Calculated properties

Within r²SCAN, Ge37Sb19Se44 glass (at.%) (remark: a learned potential made the glass) is found to have a static k value of 23.891.
Within r²SCAN, Si0.92B0.08O0.107N1.235 glass (remark: a learned potential made the glass) is found to have a static k value of 8.016.
Within r²SCAN, (Al2O3)0.639(TiO2)0.361 glass (remark: a learned potential made the glass) is found to have a static k value of 11.802.
Within r²SCAN, (SiO2)0.621(Li2O)0.2(La2O3)0.117(B2O3)0.062 glass (remark: a learned potential made the glass) is found to have a static k value of 8.198.
In5As32Se63 glass (at.%) was studied in r²SCAN (remark: a learned potential made the glass), where its static k value equals 13.163.
amorphous Hf88Sr12 oxynitride with 21% N was studied in r²SCAN (remark: a learned potential made the glass), where its static k value equals 21.258.
amorphous Y65Sr30Al5 oxide was studied in r²SCAN (remark: a learned potential made the glass), where its static k value equals 16.290.